Simulation summary

ZrCrSi2 [Immm, No. 71]; DFT (r2SCAN); net spin moment: 0.00 μ_B/atom
YAuF6 [P4/mnc, No. 128]; DFT (r2SCAN); average volume per atom: 14.5 A^3/atom